Computed values

Calculations on a P6₃mc CdS(10-10)/P-3m1 CaZn₂P₂(0001) junction with r2SCAN+rVV10 yield a work of separation W_sep of 0.93 J m⁻², a shortest interatomic distance across the interface of 2.32 Å and an interface dipole Δ of 0.75 eV.
Calculations on N_O in SrCrO₄ (I4₁/a, #88) with r2SCAN with HSE06 band edges (remark: further charges may be stable) yield a zero-phonon line for hole capture in charge state -1 of 2.17 eV, a Franck–Condon shift for hole capture at charge -1 of 0.95 eV, an avg. phonon energy (h⁺ capture at q = -1) of 57 meV, a lower limit on the Huang–Rhys factor for hole capture by a center of charge -1 of 16.8, a classical hole capture barrier (q = -1) of 0.39 eV and an emission peak energy for radiative hole capture in charge state -1 of 1.22 eV.
Calculations on ZnNiFeGaO₅ (P-1, #2) with r2SCAN+U yield a magnetic moment per atom of 0.00 μB per atom.
Calculations on CuMg₇O₈ (P4/mmm, #123) with r²SCAN yield a Cu-3d N(EF) per eV per Cu atom of 0.65 and an O-2p N(EF) per eV per O atom of 0.047.
With r2SCAN+rVV10, we obtain for K₇NbP₄ (Pmn2₁, #31) a computed bandgap energy of 1.71 eV.
Calculations on Ti₄Ru₃Ga (P4/mmm, #123) with r²SCAN yield a free-carrier plasma frequency of 2.78 eV, a Fermi velocity vF (rms) of 2.98 ×10⁵ m/s, a ρ0λ product of 20.7 ×10⁻¹⁶ Ω m², a lowest free-carrier plasma energy of 2.24 eV, a ħω_p (max) of 3.02 eV and a resistivity scaling figure of merit ρλ for the best axis of 17.8 ×10⁻¹⁶ Ω m².
With r2SCAN shifted to the HSE06 gap, we obtain for RbMgAlF6 (Imma) a threshold energy for direct absorption of 1 per micrometer of 9.27 eV, a computed absorption onset relative to the band gap of 0.36 eV, a threshold energy for direct absorption of 10 per micrometer of 10.28 eV, an α_direct at λ = 589 nm of 0.00 per μm and an ideal PCE at 0.5 μm absorber thickness (direct transitions only) of 0.0 %.
With r2SCAN+rVV10 with HSE06 band edges, we obtain for ICl₃ (P2₁/c, #14) (remark: only lower bounds) a p-type pinning energy E_pin(p) − E_VBM of 0.10 eV.
Calculations on C12H14CuN4O5 (C2) with r2SCAN+rVV10 and HSE06 yield a maximum polar LO phonon wavenumber of 3589 cm^-1.
Calculations on Ag₂ZnSiTe₄ (I-4, #82) (temperature: 300, mass of: Si, mass: 118.7) with Boltzmann equation in r2SCAN+rVV10, with Si's mass set to 118.7 yield an off-diagonal share of the phonon thermal conductivity at 300 K from r2SCAN Boltzmann transport with one atomic species assigned a different mass of 8.00 %, a r2SCAN BTE 4ph share of heat-carrying phonon scattering at T = 300 K with mass substitution on one element of 25.0 %, a mean free path Λ50 at which the normalized cumulative κ_lat reaches 0.5 (r²SCAN BTE, one element's mass modified, T = 300 K) of 37.0 nm, a r2SCAN phonon thermal conductivity in the a direction at 300 K from Boltzmann transport theory with one element's mass artificially altered of 1.18 W m-1 K-1, a phonon thermal conductivity along the b axis at T = 300 K from r²SCAN Boltzmann transport calculations with the mass of one atomic species modified of 1.18 W m-1 K-1 and a lattice thermal conductivity along the c axis at 300 K (BTE, r2SCAN, one element's mass modified) of 1.11 W m-1 K-1.
With r²SCAN, we obtain for Y6CuS4 (Cmcm) an intensity reflection coefficient at 450 nm of 29 %, an intensity reflection coefficient at 550 nm of 46 %, an intensity reflection coefficient at 633 nm of 58 % and an intensity reflection coefficient at 650 nm of 60 %.
With r2SCAN+rVV10, we obtain for Rb₂FeGaSe₄ (Fddd, #70) a ΔE_hull of 68 meV atom⁻¹, a crystal binding energy relative to isolated atoms of 3.53 eV atom⁻¹ and a density ρ of 4.19 g/cm3.
With r²SCAN, we obtain for RaAg₆Se₄ (I4/mmm, #139) a N(EF) of 0.011 per eV per atom.
With r²SCAN, we obtain for MgPd₆Au₈ (R-3, #148) a Re(ε) at 633 nm of -3.8 and an imaginary part of the dielectric function at 633 nm of 19.
With GGA-PBEsol, we obtain for Sb_Mg (site 1 of 2) in Mg₂WMoO₆ (R3, #146) (1 of 8 replaced) a ΔE_sub of 5.21 eV.
Calculations on CaBi2RuO6 (C2) with r2SCAN and HSE06 yield a static dielectric constant κ of 50.4.